Simulation summary

Compound	Space group	Functional	Result
Co5NiPt3	P31m, no. 157	EAM (force field)	volume of the unit cell 110.9 Å³; number of formula units Z 1
Ru2CoNiSi8	Cm, no. 8	PET-OMat-S (machine-learned potential)	volume of the unit cell (24 atoms) 333.2 Å³
GeSi6C	R3m, no. 160	SevenNet-0 (machine-learned potential)	unit-cell volume (hexagonal axes, 24 atoms) 437.0 Å³; volume per atom 18.21 Å³
titanium monoaluminide	P4/nmm, no. 129	SCAN	volume of the unit cell (4 atoms) 64.98 Å³; volume per atom 16.24 Å³